r2SCAN meta-GGA predicts that Au$_4$In$_3$Sr$_2$Zn [P$\bar{4}$m2] has a volume per atom of 24.3 Å³ per atom.

r2SCAN meta-GGA predicts that AlGa$_2$N$_5$Tl$_2$ [R3m] has a volume per atom of 13.4 Å³ per atom.

HSE06 hybrid DFT gives the yttrium copper manganese germanide YCuMnGe2 [I-4m2] (under uniaxial strain of +1.5% in the [110] direction) a wavenumber of the lowest-lying optical phonon at the Brillouin zone centre (negative if imaginary) of 85.69 1/cm.

r²SCAN with HSE06 band edges gives the Mg vacancy in magnesium imide [P6/m] (chemical potentials from equilibrium with the compound's decomposition products, position 6j, (x, y, z) = (0.07, 0.43, 0)) a ΔE$_f$(q = +2) with the Fermi energy at the VBM of 0.69 eV, a ΔE$_f$(q = +1) with the Fermi energy at the VBM of 1.89 eV, a ΔE$_f$(q = -1) with the Fermi energy at the VBM of 6.43 eV and a ΔE$_f$(q = -2) with the Fermi energy at the VBM of 8.41 eV.